| formula | space group | system | theory | result |
|---|---|---|---|---|
| cubic Ca₃Y₂Si₃O₁₂ | Ia3̄d, #230 | temp. 600 K | r2SCAN | frequency below which heat is carried in 100 nm grains (50%) 74 cm-1; frequency below which heat is carried in 100 nm grains (90%) 334 cm-1 |
| monoclinic Gd₃AmS₆ | P2₁/m, #11 | - | r2SCAN | formation energy -2.25 eV/atom |